r²SCAN run on La3LuBiSb3 (space group Amm2) finished: unit-cell volume = 542.2 Å³, number of formula units Z = 2
HISS run on Ca2Co3Au (space group R-3m) (remark: doubtful) finished: cell volume V (hexagonal axes, Z = 3) = 353.0 Å³
r2SCAN+U run on InCrO3 (space group R-3) finished: conventional cell volume (hexagonal axes) = 336.3 Å³, number of formula units Z = 6
SevenNet-l3i5+D3(BJ) (machine-learned potential) run on Mg2STe (space group R3m) finished: unit-cell volume (hexagonal axes) = 326.2 Å³, number of atoms in the cell = 12
GGA-PBEsol run on PdAl8 (space group I4/mmm) finished: unit cell volume (18 atoms) = 282.7 Å³
HISS run on CaFe2Al3 (space group P4/mmm) finished: unit cell volume (6 atoms) = 101.1 Å³
r2SCAN+D4 run on α-AlO(OH) finished: cell volume (Z = 4) = 116.6 Å³
PET-MAD-S 1.6 (machine-learned potential) run on Ag8SF6 (space group R-3) finished: volume of the conventional unit cell (hexagonal axes, 45 atoms) = 722.3 Å³, volume per atom = 16.05 Å³
revPBE run on Al3PAsSb (space group P3m1) finished: cell volume = 149.9 Å³, number of atoms in the cell = 6
r²SCAN run on corundum-type Ti2O3 (space group R-3c) finished: unit cell volume (hexagonal axes, Z = 6) = 309.4 Å³, volume per atom = 10.31 Å³
r²SCAN run on MgIrCuGa (space group F-43m) finished: volume of the unit cell = 224.2 Å³, number of formula units Z = 4, volume per atom = 14.01 Å³
GGA-PBEsol run on Sc2NiC4 (space group Ibam) finished: volume of the conventional unit cell (28 atoms) = 304.7 Å³